{"compound": "glassy Al–Hf–La–Ti–O (20.8 at.% Al, 6.8 at.% Hf, 6 at.% La, 4.2 at.% Ti and 62.2 at.% O)", "method": "r2SCAN+rVV10", "remark": "a learned potential made the glass", "κ_min (Cahill-Pohl, 300 K) [W m⁻¹ K⁻¹]": 1.1, "Cahill–Pohl κ_min(T → ∞) [W m⁻¹ K⁻¹]": 1.3, "longitudinal acoustic (LA) sound velocity v_LA [km/s]": 5.88, "S-wave velocity [km/s]": 3.14}
{"compound": "glassy Si–Ca–O (27.8 at.% Si, 8.3 at.% Ca and 63.9 at.% O)", "method": "r2SCAN+rVV10", "remark": "a learned potential made the glass", "κ_min (Cahill-Pohl, 300 K) [W m⁻¹ K⁻¹]": 1.0, "Cahill–Pohl κ_min(T → ∞) [W m⁻¹ K⁻¹]": 1.2, "longitudinal acoustic (LA) sound velocity v_LA [km/s]": 5.54, "S-wave velocity [km/s]": 3.29}
{"compound": "glassy In–Hf–O (28.6 at.% In, 9.5 at.% Hf and 61.9 at.% O)", "method": "r2SCAN+rVV10", "remark": "a learned potential made the glass", "κ_min (Cahill-Pohl, 300 K) [W m⁻¹ K⁻¹]": 0.84, "Cahill–Pohl κ_min(T → ∞) [W m⁻¹ K⁻¹]": 0.93, "longitudinal acoustic (LA) sound velocity v_LA [km/s]": 4.66, "S-wave velocity [km/s]": 2.30}
{"compound": "glassy Hf–Ti–Sr–O (25.8 at.% Hf, 5.5 at.% Ti, 3.1 at.% Sr and 65.6 at.% O)", "method": "r2SCAN+rVV10", "remark": "a learned potential made the glass", "κ_min (Cahill-Pohl, 300 K) [W m⁻¹ K⁻¹]": 0.90, "Cahill–Pohl κ_min(T → ∞) [W m⁻¹ K⁻¹]": 1.0, "longitudinal acoustic (LA) sound velocity v_LA [km/s]": 4.74, "S-wave velocity [km/s]": 2.47}
{"compound": "glassy GeAsTe (atomic ratio Ge:As:Te = 38:23:39)", "method": "r2SCAN+rVV10", "remark": "a learned potential made the glass; its conductivities tend to be high", "κ_min (Cahill-Pohl, 300 K) [W m⁻¹ K⁻¹]": 0.32, "Cahill–Pohl κ_min(T → ∞) [W m⁻¹ K⁻¹]": 0.33, "longitudinal acoustic (LA) sound velocity v_LA [km/s]": 2.65, "S-wave velocity [km/s]": 1.46}
{"compound": "glassy Hf–Al–O–N (35.2 at.% Hf, 3.9 at.% Al, 30.5 at.% O and 30.5 at.% N)", "method": "r2SCAN+rVV10", "remark": "a learned potential made the glass", "κ_min (Cahill-Pohl, 300 K) [W m⁻¹ K⁻¹]": 0.92, "Cahill–Pohl κ_min(T → ∞) [W m⁻¹ K⁻¹]": 1.0, "longitudinal acoustic (LA) sound velocity v_LA [km/s]": 4.92, "S-wave velocity [km/s]": 2.58}
{"compound": "amorphous As17Ge14Se57Te12", "method": "r2SCAN+rVV10", "remark": "a learned potential made the glass; its conductivities tend to be high", "κ_min (Cahill-Pohl, 300 K) [W m⁻¹ K⁻¹]": 0.25, "Cahill–Pohl κ_min(T → ∞) [W m⁻¹ K⁻¹]": 0.26, "longitudinal acoustic (LA) sound velocity v_LA [km/s]": 2.17, "S-wave velocity [km/s]": 1.15}
{"compound": "an amorphous solid of 11.0% Si, 89.0% Te by atoms", "method": "r2SCAN+rVV10", "remark": "a learned potential made the glass; its conductivities tend to be high", "κ_min (Cahill-Pohl, 300 K) [W m⁻¹ K⁻¹]": 0.22, "Cahill–Pohl κ_min(T → ∞) [W m⁻¹ K⁻¹]": 0.23, "longitudinal acoustic (LA) sound velocity v_LA [km/s]": 2.14, "S-wave velocity [km/s]": 1.15}
{"compound": "amorphous B42H23Si23N12 at 1.703 g/cm³", "method": "r2SCAN+rVV10", "remark": "a learned potential made the glass", "κ_min (Cahill-Pohl, 300 K) [W m⁻¹ K⁻¹]": 1.3, "Cahill–Pohl κ_min(T → ∞) [W m⁻¹ K⁻¹]": 1.6, "longitudinal acoustic (LA) sound velocity v_LA [km/s]": 7.21, "S-wave velocity [km/s]": 4.32}
{"compound": "glassy AsSe (atomic ratio As:Se = 27:73)", "method": "r2SCAN+rVV10", "remark": "a learned potential made the glass; its conductivities tend to be high", "κ_min (Cahill-Pohl, 300 K) [W m⁻¹ K⁻¹]": 0.24, "Cahill–Pohl κ_min(T → ∞) [W m⁻¹ K⁻¹]": 0.25, "longitudinal acoustic (LA) sound velocity v_LA [km/s]": 2.08, "S-wave velocity [km/s]": 1.09}
{"compound": "glassy GeSiTe (atomic ratio Ge:Si:Te = 38:27:35)", "method": "r2SCAN+rVV10", "remark": "a learned potential made the glass; its conductivities tend to be high", "κ_min (Cahill-Pohl, 300 K) [W m⁻¹ K⁻¹]": 0.41, "Cahill–Pohl κ_min(T → ∞) [W m⁻¹ K⁻¹]": 0.43, "longitudinal acoustic (LA) sound velocity v_LA [km/s]": 3.29, "S-wave velocity [km/s]": 1.91}
{"compound": "glassy Si–Sr–Ca–O (23.1 at.% Si, 9.2 at.% Sr, 6.2 at.% Ca and 61.5 at.% O)", "method": "r2SCAN+rVV10", "remark": "a learned potential made the glass", "κ_min (Cahill-Pohl, 300 K) [W m⁻¹ K⁻¹]": 0.93, "Cahill–Pohl κ_min(T → ∞) [W m⁻¹ K⁻¹]": 1.0, "longitudinal acoustic (LA) sound velocity v_LA [km/s]": 5.24, "S-wave velocity [km/s]": 2.93}
{"compound": "amorphous Ge36Sb16Te31Se17", "method": "r2SCAN+rVV10", "remark": "a learned potential made the glass; its conductivities tend to be high", "κ_min (Cahill-Pohl, 300 K) [W m⁻¹ K⁻¹]": 0.30, "Cahill–Pohl κ_min(T → ∞) [W m⁻¹ K⁻¹]": 0.30, "longitudinal acoustic (LA) sound velocity v_LA [km/s]": 2.51, "S-wave velocity [km/s]": 1.37}
{"compound": "amorphous C60H40 at 1.812 g/cm³", "method": "r2SCAN+rVV10", "remark": "a learned potential made the glass", "κ_min (Cahill-Pohl, 300 K) [W m⁻¹ K⁻¹]": 1.8, "Cahill–Pohl κ_min(T → ∞) [W m⁻¹ K⁻¹]": 2.9, "longitudinal acoustic (LA) sound velocity v_LA [km/s]": 9.20, "S-wave velocity [km/s]": 4.99}
{"compound": "amorphous Al86Mg14 oxide", "method": "r2SCAN+rVV10", "remark": "a learned potential made the glass", "κ_min (Cahill-Pohl, 300 K) [W m⁻¹ K⁻¹]": 1.4, "Cahill–Pohl κ_min(T → ∞) [W m⁻¹ K⁻¹]": 1.9, "longitudinal acoustic (LA) sound velocity v_LA [km/s]": 7.86, "S-wave velocity [km/s]": 4.33}
{"compound": "amorphous In64Sn29Ga7 oxide", "method": "r2SCAN+rVV10", "remark": "a learned potential made the glass", "κ_min (Cahill-Pohl, 300 K) [W m⁻¹ K⁻¹]": 0.91, "Cahill–Pohl κ_min(T → ∞) [W m⁻¹ K⁻¹]": 1.0, "longitudinal acoustic (LA) sound velocity v_LA [km/s]": 5.09, "S-wave velocity [km/s]": 2.55}